Formula	Symmetry	Method	Remark	Result
Mg5LaCa4	#123	DFT (r2SCAN)	-	stiffness matrix element C11 35.7 GPa; stiffness matrix element C12 24.2 GPa; stiffness matrix element C13 22.9 GPa; stiffness matrix element C33 37.2 GPa; stiffness matrix element C44 28.3 GPa; stiffness matrix element C66 29.1 GPa
CaAgScSe3	P21/m	DFT (r2SCAN)	-	stiffness matrix element C46 1.0 GPa
TiNdLiO4	#129	DFT (r2SCAN)	-	stiffness matrix element C11 249 GPa; stiffness matrix element C12 80.9 GPa; stiffness matrix element C13 114 GPa; stiffness matrix element C33 137 GPa; stiffness matrix element C44 78.3 GPa; stiffness matrix element C66 91.0 GPa
Mg2Ba2As3	#12	r²SCAN+rVV10	-	stiffness matrix element C46 -1.7 GPa
Al14Ca13	#12	DFT (r2SCAN)	-	stiffness matrix element C11 78.9 GPa; stiffness matrix element C12 30.2 GPa; stiffness matrix element C13 20.7 GPa; stiffness matrix element C22 69.3 GPa; stiffness matrix element C23 26.3 GPa; stiffness matrix element C33 84.0 GPa
Ni3Sr	#166	DFT (r2SCAN)	-	stiffness matrix element C11 198 GPa; stiffness matrix element C12 70.0 GPa; stiffness matrix element C13 15.2 GPa; stiffness matrix element C33 129 GPa; stiffness matrix element C44 13.7 GPa; stiffness matrix element C14 6.2 GPa
La4B2CI5	#12	r²SCAN+rVV10	-	stiffness matrix element C11 30.2 GPa; stiffness matrix element C12 11.7 GPa; stiffness matrix element C13 25.1 GPa; stiffness matrix element C22 94.2 GPa; stiffness matrix element C23 15.3 GPa; stiffness matrix element C33 40.6 GPa
CuAsTe3	#36	r²SCAN+rVV10	-	stiffness matrix element C11 75.9 GPa; stiffness matrix element C12 41.6 GPa; stiffness matrix element C13 33.7 GPa; stiffness matrix element C22 83.6 GPa; stiffness matrix element C23 41.8 GPa; stiffness matrix element C33 72.5 GPa
Y4GeSe3	I4/mmm	DFT (r2SCAN)	-	stiffness matrix element C11 198 GPa; stiffness matrix element C12 23.4 GPa; stiffness matrix element C13 23.0 GPa; stiffness matrix element C33 176 GPa; stiffness matrix element C44 34.8 GPa; stiffness matrix element C66 37.1 GPa
ThPSe	P4/nmm	DFT (r2SCAN)	-	stiffness matrix element C11 156 GPa; stiffness matrix element C12 56.1 GPa; stiffness matrix element C13 70.1 GPa; stiffness matrix element C33 142 GPa; stiffness matrix element C44 48.1 GPa; stiffness matrix element C66 41.2 GPa
C5H9Al3FN2O12P3	#2	r²SCAN+rVV10	-	stiffness matrix element C11 60.4 GPa; stiffness matrix element C12 33.8 GPa; stiffness matrix element C13 26.1 GPa; stiffness matrix element C22 118 GPa; stiffness matrix element C23 30.6 GPa; stiffness matrix element C33 70.9 GPa
Pb3La5Sb	#193	DFT (r2SCAN)	-	stiffness matrix element C11 102 GPa; stiffness matrix element C12 34.2 GPa; stiffness matrix element C13 32.2 GPa; stiffness matrix element C33 34.9 GPa; stiffness matrix element C44 24.3 GPa
SrRhCuSi2	I-4m2	DFT (r2SCAN)	-	stiffness matrix element C11 178 GPa; stiffness matrix element C12 56.0 GPa; stiffness matrix element C13 67.3 GPa; stiffness matrix element C33 117 GPa; stiffness matrix element C44 69.3 GPa; stiffness matrix element C66 40.4 GPa
La4GeSb2Te	P2/m	r²SCAN+rVV10	-	stiffness matrix element C11 102 GPa; stiffness matrix element C12 30.9 GPa; stiffness matrix element C13 43.1 GPa; stiffness matrix element C22 97.4 GPa; stiffness matrix element C23 44.4 GPa; stiffness matrix element C33 85.9 GPa
Mg2Y3La	#123	DFT (r2SCAN)	-	stiffness matrix element C11 58.9 GPa; stiffness matrix element C12 21.9 GPa; stiffness matrix element C13 32.0 GPa; stiffness matrix element C33 43.5 GPa; stiffness matrix element C44 36.3 GPa; stiffness matrix element C66 34.1 GPa
Ga2Ni4LaCa2	#12	DFT (r2SCAN)	-	stiffness matrix element C46 10.7 GPa
Zr3ScN	#221	DFT (r2SCAN)	-	stiffness matrix element C11 189 GPa; stiffness matrix element C12 97.1 GPa; stiffness matrix element C44 79.5 GPa
C13H11NO4	#2	r²SCAN+rVV10	-	stiffness matrix element C44 8.3 GPa; stiffness matrix element C55 11.6 GPa; stiffness matrix element C66 10.0 GPa; stiffness matrix element C14 -4.4 GPa; stiffness matrix element C15 2.6 GPa; stiffness matrix element C16 -5.6 GPa
layered perovskite Ti2Ca3O7	-	DFT (r2SCAN)	-	stiffness matrix element C44 83.7 GPa; stiffness matrix element C55 90.8 GPa; stiffness matrix element C66 92.2 GPa
SnAg2Ba2	#15	DFT (r2SCAN)	-	stiffness matrix element C46 -0.6 GPa
CuCa2F6	#64	DFT (r2SCAN)	-	stiffness matrix element C11 178 GPa; stiffness matrix element C12 55.4 GPa; stiffness matrix element C13 55.4 GPa; stiffness matrix element C22 137 GPa; stiffness matrix element C23 53.0 GPa; stiffness matrix element C33 139 GPa
Y4P3Se	#139	DFT (r2SCAN)	-	stiffness matrix element C11 214 GPa; stiffness matrix element C12 28.6 GPa; stiffness matrix element C13 28.6 GPa; stiffness matrix element C33 213 GPa; stiffness matrix element C44 49.3 GPa; stiffness matrix element C66 49.5 GPa
Zn4PdIr	#12	DFT (r2SCAN)	-	stiffness matrix element C11 252 GPa; stiffness matrix element C12 103 GPa; stiffness matrix element C13 125 GPa; stiffness matrix element C22 232 GPa; stiffness matrix element C23 123 GPa; stiffness matrix element C33 208 GPa
RuTa2Te4	#2	r²SCAN+rVV10	-	stiffness matrix element C11 98.2 GPa; stiffness matrix element C12 32.0 GPa; stiffness matrix element C13 10.4 GPa; stiffness matrix element C22 105 GPa; stiffness matrix element C23 9.5 GPa; stiffness matrix element C33 108 GPa
Cr3NiP6Te2O24	#1	r²SCAN+U	-	stiffness matrix element C11 118 GPa; stiffness matrix element C12 5.8 GPa; stiffness matrix element C13 35.2 GPa; stiffness matrix element C22 123 GPa; stiffness matrix element C23 52.2 GPa; stiffness matrix element C33 103 GPa
Ti2MgO5	#4	DFT (r2SCAN)	-	stiffness matrix element C11 287 GPa; stiffness matrix element C12 91.5 GPa; stiffness matrix element C13 159 GPa; stiffness matrix element C22 270 GPa; stiffness matrix element C23 111 GPa; stiffness matrix element C33 303 GPa
CaBiBS4	C2/m	r²SCAN+rVV10	elastically unstable	stiffness matrix element C11 57.8 GPa; stiffness matrix element C12 8.7 GPa; stiffness matrix element C13 15.3 GPa; stiffness matrix element C22 139 GPa; stiffness matrix element C23 2.9 GPa; stiffness matrix element C33 38.2 GPa
RbCsTe5	#8	r²SCAN+rVV10	-	stiffness matrix element C11 29.0 GPa; stiffness matrix element C12 14.5 GPa; stiffness matrix element C13 13.8 GPa; stiffness matrix element C22 26.9 GPa; stiffness matrix element C23 8.4 GPa; stiffness matrix element C33 30.0 GPa
RuCo2Mo	#123	DFT (r2SCAN)	-	stiffness matrix element C11 325 GPa; stiffness matrix element C12 159 GPa; stiffness matrix element C13 161 GPa; stiffness matrix element C33 376 GPa; stiffness matrix element C44 190 GPa; stiffness matrix element C66 136 GPa
Mo2Te3Se	#156	r²SCAN+rVV10	-	stiffness matrix element C11 141 GPa; stiffness matrix element C12 34.3 GPa; stiffness matrix element C13 11.7 GPa; stiffness matrix element C33 45.9 GPa; stiffness matrix element C44 17.5 GPa; stiffness matrix element C14 0.1 GPa
C9H15GdO12	#9	r²SCAN+rVV10	-	stiffness matrix element C44 23.2 GPa; stiffness matrix element C55 24.6 GPa; stiffness matrix element C66 22.2 GPa; stiffness matrix element C15 17.8 GPa; stiffness matrix element C25 3.9 GPa; stiffness matrix element C35 24.0 GPa
CsB5O8	Pnma	DFT (r2SCAN)	-	stiffness matrix element C44 99.5 GPa; stiffness matrix element C55 26.7 GPa; stiffness matrix element C66 35.0 GPa